DFT results

With r2SCAN meta-GGA, we obtain for hexagonal Re₇Ir (space group No. 187) (wavelength: 633, thickness: 10) a b* color value (+ yellow, − blue) of 0.0, a C* of 0.0, a solar absorption efficiency of a flat surface of 36 %, a daylight transmittance at a film thickness of 10 nm of 19 %, a hyperbolic bandwidth of 0.00 eV and a polarised reflectance contrast ΔR at 633 nm of 9 points.
With r2SCAN meta-GGA, we obtain for tetragonal Zr₆MnZn₅ (space group No. 123) (wavelength: 555, thickness: 200) a b* color value (+ yellow, − blue) of 1, a C* of 1, a solar absorption efficiency of a flat surface of 45 %, a daylight transmittance at a film thickness of 200 nm of 0.00 %, a hyperbolic bandwidth of 0.00 eV and a polarised reflectance contrast ΔR at 555 nm of 1 points.